Formula; Space group; Method; Result
SrZrO3; Imma, #74; DFT (LDA); unit cell volume (20 atoms) 267.9 Å³
Sc2ZnTiO6; R-3, #148; DFT (LDA); unit cell volume (hexagonal axes, Z = 3) 325.4 Å³
Ag2Al; P4/nmm, #129; PET-OMAD-S (machine-learned potential); "conventional cell volume 98.09 Å³; number of formula units Z 2"
Ba2Bi2O2Se3; C2/m; DFT-PBE; "conventional cell volume 495.0 Å³; number of formula units Z 2"
Ag2CdSiTe2Se2; C2; r2SCAN+rVV10; volume of the unit cell (Z = 2) 446.2 Å³
Ga4N3As; Pmm2; DFT (r2SCAN); "unit-cell volume 109.3 Å³; number of formula units Z 1; volume per atom 13.66 Å³"
K2CuSbI6; Fm-3m, #225; DFT-PBEsol; "unit cell volume 1512 Å³; number of formula units Z 4"
MoNb2AlC2; P3m1, #156; PET-OMat-S (machine-learned potential); "cell volume V 159.7 Å³; number of formula units Z 2"
Th3O4S2; P4/nmm; r2SCAN+rVV10; "unit cell volume 299.3 Å³; number of atoms in the cell 18"
Y3Ni2Si2; Immm, #71; DFT (r2SCAN); unit cell volume (14 atoms) 281.7 Å³
Ca2HfGeO6; Fm-3m, #225; MACE-MPA-0 (machine-learned potential); "volume of the conventional unit cell 486.4 Å³; number of formula units Z 4"
HfNbCu; P4/nmm, #129; DFT (r2SCAN); "unit-cell volume 102.7 Å³; number of atoms in the cell 6"
Zr2ZnIn; Cmmm, #65; PET-OMAD-S (machine-learned potential); "volume of the conventional unit cell 156.9 Å³; number of formula units Z 2"
SiSn; P-6m2, #187; GFN1-xTB (tight binding); "unit-cell volume 109.0 Å³; number of atoms in the cell 4"
Zr3Ga2; P4/mbm, #127; DFT (r2SCAN); "unit cell volume 199.9 Å³; number of atoms in the cell 10"
GeO2; Pnma; SevenNet-l3i5 (machine-learned potential); "volume of the unit cell (Z = 4) 127.1 Å³; volume per atom 10.59 Å³"